Calculated properties

GaAl3N4 (gallium aluminum nitride) [P-43m, No. 215] / r2SCAN meta-GGA / volume of the conventional unit cell: 85.24 Å³ / number of formula units Z: 1
Pb2Nb2O3(SeO3)4 [C2/c] / r2SCAN meta-GGA / cell volume: 1448 Å³ / number of formula units Z: 4
DyInSe2 (dysprosium indium selenide) [R-3m, No. 166] / r2SCAN meta-GGA / unit cell volume (hexagonal axes): 339.0 Å³ / number of formula units Z: 3 / volume per atom: 28.25 Å³
LaRh3B2 (lanthanum rhodium boride) [P6/mmm, No. 191] / DFT (PBEsol) / unit cell volume: 80.10 Å³ / number of atoms in the cell: 6 / volume per atom: 13.35 Å³
orthorhombic perovskite BaTiO3 / DFT (PBEsol) / volume of the conventional unit cell: 126.8 Å³ / number of formula units Z: 2
NbP [I41md] / PET-OMat-S (machine-learned potential) / unit cell volume: 129.2 Å³ / number of formula units Z: 4 / volume per atom: 16.15 Å³
Ag2CuSiS4 [I-4] / HSE06 hybrid DFT / conventional cell volume: 326.2 Å³ / number of atoms in the cell: 16
Y5Au2Sb (yttrium gold antimonide) [I4/mcm, No. 140] / r2SCAN meta-GGA / volume of the unit cell: 850.9 Å³ / number of formula units Z: 4 / volume per atom: 26.59 Å³